Calculated properties

We ran r2SCAN meta-GGA on Bi2IO4Sc (P4/mmm, No. 123) and found that its E above hull is 56 meV per atom, its cohesive energy E_c is 4.63 eV/atom, its ρ is 7.74 g/cm³ and its DFT+SOC formation energy is -1.864 eV/atom.

We ran r2SCAN meta-GGA on Ba2CaCuF14Ga2 (C2/c, No. 15) and found that its E above hull is 0.0 meV per atom, its cohesive energy E_c is 4.80 eV/atom and its ρ is 4.84 g/cm³.

When Cs2Fe2O9P2 (P-1, No. 2) is calculated with r2SCAN+U, the E above hull is 15 meV per atom and the ρ is 3.71 g/cm³.

We ran r2SCAN+rVV10 on C12H15N3O7S (P2_1, No. 4) and found that its E above hull is 154 meV per atom, its cohesive energy E_c is 4.83 eV/atom and its ρ is 1.69 g/cm³.

When V2O3F (C2) is calculated with r2SCAN+U, the E above hull is 2 meV per atom and the ρ is 4.47 g/cm³. In the lab, V2O3F (rutile, P42/mnm) shows a density of 4.57 g/cm³ (X-ray density, X-ray cell).

We ran r2SCAN+rVV10 on Mo3Te2Se4 (P3m1) and found that its E above hull is 37 meV per atom, its cohesive energy E_c is 4.33 eV/atom, its ρ is 6.92 g/cm³ and its DFT+SOC formation energy is -0.563 eV/atom.

When C10H14F6N2O4V2 (P-1, No. 2) is calculated with r2SCAN+rVV10, the E above hull is 145 meV per atom, the cohesive energy E_c is 4.85 eV/atom and the ρ is 2.10 g/cm³.

When Tl5At3Br2 (C2/m) is calculated with r2SCAN+rVV10, the E above hull is 28 meV per atom, the ρ is 7.47 g/cm³ and the DFT+SOC formation energy is -0.587 eV/atom.

When KO2Pt (Cmcm, No. 63) is calculated with r2SCAN meta-GGA, the E above hull is 31 meV per atom, the cohesive energy E_c is 4.11 eV/atom, the ρ is 5.72 g/cm³ and the DFT+SOC formation energy is -1.069 eV/atom.

When CeCu2Se5Sr2 (C2/m, No. 12) is calculated with r2SCAN meta-GGA, the E above hull is 0.0 meV per atom, the cohesive energy E_c is 4.39 eV/atom and the ρ is 5.63 g/cm³.

We ran r2SCAN meta-GGA on LiTlPu2S4 (Cmcm) and found that its E above hull is 16 meV per atom, its cohesive energy E_c is 4.46 eV/atom, its ρ is 6.88 g/cm³ and its DFT+SOC formation energy is -1.675 eV/atom.

When Br2CeF (R3m, No. 160) is calculated with r2SCAN+rVV10, the E above hull is 0.0 meV per atom, the cohesive energy E_c is 5.00 eV/atom and the ρ is 5.05 g/cm³.

We ran r2SCAN+rVV10 on C8H7ClO2S (P2_1/c, No. 14) and found that its E above hull is 198 meV per atom, its cohesive energy E_c is 4.90 eV/atom and its ρ is 1.68 g/cm³.

We ran r2SCAN meta-GGA on Ac3AlMnS7 (P6_3, No. 173) and found that its E above hull is 0.0 meV per atom, its cohesive energy E_c is 5.27 eV/atom, its ρ is 5.51 g/cm³ and its DFT+SOC formation energy is -2.096 eV/atom.

When CaCl5KMn (C2/c, No. 15) is calculated with r2SCAN+U+rVV10, the E above hull is 55 meV per atom and the ρ is 2.23 g/cm³.

When GaMo4Se4Te4 (F-43m, No. 216) is calculated with r2SCAN meta-GGA, the E above hull is 0.0 meV per atom, the cohesive energy E_c is 3.97 eV/atom, the ρ is 6.86 g/cm³ and the DFT+SOC formation energy is -0.539 eV/atom.

We ran r2SCAN+rVV10 on C15H12O7 (P-1) and found that its E above hull is 251 meV per atom, its cohesive energy E_c is 5.19 eV/atom and its ρ is 1.59 g/cm³.

We ran r2SCAN+rVV10 on InK9Se7 (P2_1/c, No. 14) and found that its E above hull is 0.0 meV per atom, its cohesive energy E_c is 3.01 eV/atom and its ρ is 3.08 g/cm³.

When Na2Se6Tb2Zr (C2/m, No. 12) is calculated with r2SCAN+rVV10 (remark: 4f levels left out), the E above hull is 25 meV per atom and the ρ is 5.32 g/cm³.

We ran r2SCAN meta-GGA on FeRbS4U2 (Cmcm, No. 63) and found that its E above hull is 72 meV per atom, its cohesive energy E_c is 5.06 eV/atom, its ρ is 6.43 g/cm³ and its DFT+SOC formation energy is -1.520 eV/atom.

We ran r2SCAN meta-GGA on As2Be2KLi (P-3m1, No. 164) and found that its E above hull is 25 meV per atom, its cohesive energy E_c is 3.17 eV/atom and its ρ is 3.14 g/cm³.

When GaS (R3m, No. 160) is calculated with r2SCAN+rVV10, the E above hull is 0.0 meV per atom, the cohesive energy E_c is 3.83 eV/atom and the ρ is 3.92 g/cm³. In the lab, GaS (hexagonal (lamellar), P63/mmc) shows a density of 3.86 g/cm³.

We ran r2SCAN meta-GGA on F12Na6Tl (R-3, No. 148) and found that its E above hull is 35 meV per atom, its cohesive energy E_c is 3.29 eV/atom, its ρ is 3.50 g/cm³ and its DFT+SOC formation energy is -2.275 eV/atom.

We ran r2SCAN meta-GGA on Ag2HgO4Si (Fmm2, No. 42) and found that its E above hull is 81 meV per atom, its cohesive energy E_c is 4.00 eV/atom, its ρ is 7.34 g/cm³ and its DFT+SOC formation energy is -1.218 eV/atom.